Computed values

| Crystal | Space group | Case | Theory | Remark | Result |
|---|---|---|---|---|---|
| SnP4O12 | Pbcn | (001) surface, ending in O (out of 3 O) over O, O, half a plane of P, P, O, 2 O (out of 3 O) and Sn, from the bulk band edges | HSE06 hybrid DFT | - | conduction band minimum below the vacuum level 6.74 eV |
| Cd2Zn2SeTe3 | R3m | - | r2SCAN meta-GGA | - | lowest ω_opt(Γ) (< 0 if imaginary) 28.79 cm-1; lattice thermal conductivity (κ_xx + κ_yy + κ_zz)/3 at 300 K 5.288 W/(m·K); κ_ph(300 K) perpendicular to the c axis 5.683 W/(m·K); Tr(κ_L)/3 at 300 K with zero isotopic mass variance 5.411 W/(m·K) |
| Tb2TiO5 | Pnma | - | r2SCAN meta-GGA | - | average volume per atom 13.6 A^3/atom |
| ScNbSe4 | P2/c | - | SevenNet-l3i5 (machine-learned potential) | without LO-TO splitting | maximum zone-center phonon frequency (no LO-TO splitting) 250 cm-1 |